r2SCAN gives tetragonal Ag5 F4 S1 (I4/m) a formation energy of -1.0 eV/atom.

r2SCAN predicts that SrCaZnAsP (Cmc21) has an elastic constant (C11) of 125 GPa, an elastic constant (C12) of 39.6 GPa, an elastic constant (C13) of 26.3 GPa, an elastic constant (C22) of 95.8 GPa, an elastic constant (C23) of 34.2 GPa and an elastic constant (C33) of 67.5 GPa.

r2SCAN+rVV10 predicts that Cs2KSn2Cl7 (I4/mmm) has a quadrupole coupling size (K) of 0.289 MHz, a highest NQR line (K) of 0.145 MHz, a field gradient Vzz (Sn) of -0.74 ×10²¹ V/m² and a field gradient's asymmetry (Sn) of 0.00.

r2SCAN+rVV10, from the optical spectrum predicts that orthorhombic Ga1 Pt2 Sb1 (Pmn2₁) has a plasma energy of the free electrons of 4.19 eV.